First-principles data

compound & space group & method & atomic volume [Å³/atom] \\
\hline
Mg1 O5 Zr2 & #63 & r²SCAN+D3(BJ)-ATM & 13.4 \\
Y3AuAl3 & C2/m & GGA-PBEsol & 22.8 \\